Calculated properties

| compound | space group | method | remark | result |
|---|---|---|---|---|
| orthorhombic TaMo intermetallic | #65 | EAM (force field) | - | unit cell volume (Z = 2) 66.55 Å³; volume per atom 16.64 Å³ |
| tetragonal (NO₂)BF₄ | #82 | optB86b-vdW | - | unit-cell volume 229.1 Å³; number of atoms in the cell 16; volume per atom 14.32 Å³ |
| MgCdHg3S5 | R3m | PBEsol | - | volume of the conventional unit cell (hexagonal axes) 739.2 Å³; number of formula units Z 3 |
| aragonite-type SrCO₃ | - | PBE | - | conventional cell volume 269.6 Å³; number of formula units Z 4; volume per atom 13.48 Å³ |
| tetragonal CeCoGeH | #129 | PBEsol | - | volume of the unit cell 113.0 Å³; number of atoms in the cell 8 |
| Ca2MnBiO6 | C2/m | MACE-MPA-0 (machine-learned potential) | - | unit cell volume (20 atoms) 261.9 Å³; volume per atom 13.09 Å³ |
| tetragonal TiAlRu₂ intermetallic | #123 | SevenNet-l3i5 (machine-learned potential) | - | volume of the unit cell (Z = 1) 56.67 Å³ |
| orthorhombic silver gallium tin antimonide (Ag₄GaSnSb₂) | #25 | PET-MAD-S 1.6 (machine-learned potential) | doubtful: it relaxed to a cell whose proportions differ from the given one's by over 8% | volume of the conventional unit cell 170.5 Å³; number of atoms in the cell 8; volume per atom 21.31 Å³ |
| monoclinic aluminum indium gallium nitride (Al₂InGaN₄) | #6 | LDA | - | conventional cell volume 92.75 Å³; number of atoms in the cell 8 |
| shirokshinite (KNaMg₂Si₄O₁₀F₂) | - | r²SCAN | - | volume of the unit cell 482.4 Å³; number of formula units Z 2; volume per atom 12.06 Å³ |
| orthorhombic Co₄Hf₂Si₃Ge | #38 | N12 | - | unit cell volume 263.8 Å³; number of formula units Z 2 |
| Li2GeO3 | Cmc21 | PBE+D3(BJ) | - | unit cell volume (Z = 4) 254.8 Å³; volume per atom 10.62 Å³ |
| hexagonal scandium hafnium boride (ScHf₂B₆) | #191 | r²SCAN | - | cell volume V (9 atoms) 89.19 Å³; volume per atom 9.910 Å³ |
| trigonal Pt₂Al₃ intermetallic | #164 | PBE | - | unit cell volume 81.50 Å³; number of formula units Z 1 |
| Zr3GaC2 | P63/mmc | r²SCAN | - | volume of the unit cell 188.8 Å³; number of atoms in the cell 12 |
| NaLaMgTeO6 | P21/m | r2SCAN+rVV10 | - | unit cell volume (20 atoms) 239.4 Å³; volume per atom 11.97 Å³ |
| tetragonal Al₂PSb | #115 | PBE | - | conventional cell volume 100.8 Å³; number of formula units Z 1 |
| Li3AlF6 | R3 | r²SCAN | - | unit cell volume (hexagonal axes) 275.4 Å³; number of formula units Z 3 |
| monoclinic Nb₈Ni₃Pt intermetallic | #12 | HSE06 | - | unit cell volume 375.3 Å³; number of atoms in the cell 24 |
| orthorhombic NbW₇ intermetallic | #65 | r²SCAN | - | unit cell volume (16 atoms) 257.8 Å³ |
| hexagonal RhCo₃ intermetallic | #187 | r²SCAN | - | cell volume V 46.72 Å³; number of formula units Z 1 |
| Ba3Ag3Al | C2/m | r²SCAN | - | volume of the unit cell (28 atoms) 934.1 Å³ |
| orthorhombic niobium vanadium oxide (NbVO₄) | #19 | r2SCAN+rVV10 | - | volume of the unit cell 272.2 Å³; number of formula units Z 4 |
| Lu2AsBi | R-3m | HSE06 | - | unit cell volume (hexagonal axes) 316.7 Å³; number of atoms in the cell 12 |